Computed values

Formula	Symmetry	System	Method	Result	experiment
Bi	Pbcm, no. 57	-	r2SCAN+rVV10	density 10.38 g/cm³; decomposition energy ΔE$_d$ (compound minus competing phases) 104 meV per atom; energy of cohesion 2.44 eV per atom; DOS at E$_F$ 0.36 per eV per atom	Bi (R-3m): density = 9.78 g/cm³, cohesive energy = 2.17 eV per atom (heat of sublimation)
Zn$_2$TiO$_4$	I2$_1$2$_1$2$_1$, no. 24	-	r2SCAN	density 5.34 g/cm³; energy of cohesion 5.05 eV per atom	Zn2TiO4 (spinel, Fd-3m): density = 5.32 g/cm³ (X-ray density)
La2HfO5	P21/m	-	PBE	density 6.73 g/cm³; decomposition energy ΔE$_d$ (compound minus competing phases) 25 meV per atom; energy of cohesion 7.28 eV per atom	-
RaAu	Pm$\bar{3}$m, no. 221	-	r2SCAN	density 10.18 g/cm³; decomposition energy ΔE$_d$ (compound minus competing phases) 50 meV per atom; energy of cohesion 3.10 eV per atom; DOS at E$_F$ 0.88 per eV per atom	-
CsAg	Fm$\bar{3}$m, no. 225	-	PBE	density 3.44 g/cm³; decomposition energy ΔE$_d$ (compound minus competing phases) 90 meV per atom; energy of cohesion 1.53 eV per atom	-
B$_2$O$_3$	Cm, no. 8	-	r2SCAN+rVV10	density 2.39 g/cm³; energy of cohesion 6.76 eV per atom	B2O3 (amorphous, vitreous): density = 1.81 g/cm³; B2O3 (phase not stated): cohesive energy = 754.43 kcal/mol (single crystal, atomization enthalpy at 298.15 K)
ZnNiMnF$_6$	P4$_2$nm, no. 102	-	r2SCAN+U	density 4.53 g/cm³; decomposition energy ΔE$_d$ (compound minus competing phases) 4 meV per atom	-
A15 Nb$_3$Sb	-	[001] axis strained uniaxially by -1.2%	PBEsol	density 9.313 g/cm³; avg. NN distance r$_{NN}$ 2.682 Å; shortest Nb nearest-neighbour distance 2.587 Å; maximum distance from Nb to its first-shell neighbors 3.211 Å; mean strain normal to the load axis 0.321 %	unstrained Nb3Sb (β-W, Pm-3n): density = 8.83 g/cm³
CsTi$_2$Cl$_7$	I4$_1$/amd, no. 141	-	r2SCAN+U+rVV10	density 3.07 g/cm³; decomposition energy ΔE$_d$ (compound minus competing phases) 28 meV per atom	-
KVCl$_3$	P6$_3$/mmc, no. 194	-	r2SCAN	density 2.63 g/cm³; decomposition energy ΔE$_d$ (compound minus competing phases) -26 meV per atom; energy of cohesion 3.83 eV per atom	-
Cs₃AuTe₂	Ibam, #72	-	r2SCAN+rVV10	density 4.55 g/cm³; energy of cohesion 2.79 eV per atom	-
Rb$_8$Sb$_2$O$_9$	P$\bar{1}$, no. 2	-	r2SCAN	density 3.99 g/cm³; energy of cohesion 3.51 eV per atom	-